Computed values

* NbHf2Sb (P4/mmm): HSE06 hybrid DFT electronic density of states near the Fermi level (within about 0.4 eV) 0.499 states/eV per atom
* NiY2Ge6 (Pm), La incorporated on the Y sublattice (10-fold site), substituted fraction x = 1/8: DFT (PBEsol) electronic density of states near the Fermi level (within about 0.4 eV) 0.286 states/eV per atom